DFT results

| formula | space group | method | result |
|---|---|---|---|
| Ag4AsSe4I | No. 82 | DFT-r2SCAN | volume of the conventional unit cell (Z = 2) 525.0 Å³; volume per atom 26.25 Å³ |
| TiMo3N4 | No. 164 | DFT (LDA) | volume of the conventional unit cell (8 atoms) 75.93 Å³ |